formula, space group, theory, formation energy [eV/atom]
CaCuIrO5, P-1, r2SCAN+U, -1.5
scheelite-type thulium orthovanadate, -, DFT-r2SCAN, -3.3
YNi2Sn3, #139, DFT-r2SCAN, -0.4
Ca2MgPt2Ga3, #8, DFT-r2SCAN, -0.8